DFT results

| Formula | Symmetry | Case | Functional | Result |
|---|---|---|---|---|
| cubic beryllium chromite | Fd3̄m | temperature: 300, mass of: Be, mass: 24.3 | Boltzmann equation in PET-OMat, on a structure that the potential relaxed and DFT didn't, with Be's mass set to 24.3 | average κL at room temperature (MLIP, BTE, one element's mass modified) 23.61 W/(m·K); largest eigenvalue of the κl tensor at room temperature (Peierls–Boltzmann equation, machine-learned force field, mass of one species rescaled) 23.61 W/(m·K); phonon thermal conductivity κph in the lowest-κ direction at room temperature, from the Boltzmann equation with an ML potential and a modified mass for one element 23.61 W/(m·K); ratio of κph along the most conductive direction to that along the least conductive at room temperature with one element assigned a different mass (Boltzmann transport, ML force field) 1.00; directionally averaged lattice thermal conductivity of the isotopically pure crystal at room temperature from the Boltzmann transport equation using a machine-learned interatomic potential, with a modified mass for one element 23.75 W/(m·K); average phonon linewidth-to-frequency ratio at room temperature from the Boltzmann transport equation using a machine-learned potential with the mass of one element altered 0.98 % |
| rhombohedral copper scandium oxide | R3̄m | temperature: 300, mass of: Cu, mass: 16.0 | Boltzmann equation in PET-MAD, on a structure that the potential relaxed and DFT didn't, with Cu's mass set to 16 | average κL at room temperature (MLIP, BTE, one element's mass modified) 27.23 W/(m·K); largest eigenvalue of the κl tensor at room temperature (Peierls–Boltzmann equation, machine-learned force field, mass of one species rescaled) 34.58 W/(m·K); phonon thermal conductivity κph in the lowest-κ direction at room temperature, from the Boltzmann equation with an ML potential and a modified mass for one element 23.55 W/(m·K); ratio of κph along the most conductive direction to that along the least conductive at room temperature with one element assigned a different mass (Boltzmann transport, ML force field) 1.47; directionally averaged lattice thermal conductivity of the isotopically pure crystal at room temperature from the Boltzmann transport equation using a machine-learned interatomic potential, with a modified mass for one element 27.35 W/(m·K); average phonon linewidth-to-frequency ratio at room temperature from the Boltzmann transport equation using a machine-learned potential with the mass of one element altered 1.18 % |
| BeAs2 | C2/c | temperature: 300, mass of: Be, mass: 27.0 | Boltzmann equation in PET-MAD, on a structure that the potential relaxed and DFT didn't, with Be's mass set to 27 | average κL at room temperature (MLIP, BTE, one element's mass modified) 28.61 W/(m·K); largest eigenvalue of the κl tensor at room temperature (Peierls–Boltzmann equation, machine-learned force field, mass of one species rescaled) 30.86 W/(m·K); phonon thermal conductivity κph in the lowest-κ direction at room temperature, from the Boltzmann equation with an ML potential and a modified mass for one element 24.54 W/(m·K); ratio of κph along the most conductive direction to that along the least conductive at room temperature with one element assigned a different mass (Boltzmann transport, ML force field) 1.26; directionally averaged lattice thermal conductivity of the isotopically pure crystal at room temperature from the Boltzmann transport equation using a machine-learned interatomic potential, with a modified mass for one element 28.61 W/(m·K); average phonon linewidth-to-frequency ratio at room temperature from the Boltzmann transport equation using a machine-learned potential with the mass of one element altered 0.37 % |
| monoclinic HfSn₇O₁₆ | P2₁/c | temperature: 300, mass of: Hf, mass: 140.1 | Boltzmann equation in PET-OMat, on a structure that the potential relaxed and DFT didn't, with Hf's mass set to 140.1 | average κL at room temperature (MLIP, BTE, one element's mass modified) 19.56 W/(m·K); directionally averaged lattice thermal conductivity of the isotopically pure crystal at room temperature from the Boltzmann transport equation using a machine-learned interatomic potential, with a modified mass for one element 20.25 W/(m·K); average phonon linewidth-to-frequency ratio at room temperature from the Boltzmann transport equation using a machine-learned potential with the mass of one element altered 0.89 %; four-phonon scattering fraction for heat-carrying phonons at room temperature (BTE, MLIP, one element's mass changed) 4.5 %; mean free path Λ50 at which the normalized cumulative κ_lat reaches 0.5 (BTE with an ML potential, one element's mass modified, T = 300 K) 58.0 nm |